When LuSc3In4 (I4/mmm) is calculated with DFT (PBEsol) (remark: without LO-TO splitting), the top zone-centre optical mode is 236 cm^-1.
We ran DFT (r2SCAN) on FHo3O12Se4 (P6_3mc, No. 186) (remark: has imaginary modes; without LO-TO splitting) and found that its top zone-centre optical mode is 888 cm^-1.
We ran PET-OMat-S+D3(BJ) (machine-learned potential) on H6K2Ti (P-62m, No. 189) (remark: without LO-TO splitting) and found that its top zone-centre optical mode is 1482 cm^-1.
When CoPtRh2 (I-4m2, No. 119) is calculated with hybrid DFT (HSE06) (remark: doubtful: the run may have ended in a false, metastable or unconverged electronic or spin state; without LO-TO splitting), the top zone-centre optical mode is 241 cm^-1.
We ran hybrid DFT (HSE06) on CuKO (I4/mmm, No. 139) (under biaxial strain of +3% in the (001) plane, other dimensions fixed) (remark: without LO-TO splitting) and found that its top zone-centre optical mode is 575 cm^-1.
We ran DFT (r2SCAN) on double perovskite InO6OsSr2 (remark: without LO-TO splitting) and found that its top zone-centre optical mode is 777 cm^-1.
When Ag2CaGeS4 (I222, No. 23) (uniaxial strain ε = -0.75% along [100]) is calculated with DFT (r2SCAN) (remark: without LO-TO splitting), the top zone-centre optical mode is 387 cm^-1.
When Ti2Co6B (Fm-3m) is calculated with PET-OMat-S (machine-learned potential) (remark: without LO-TO splitting), the top zone-centre optical mode is 697 cm^-1.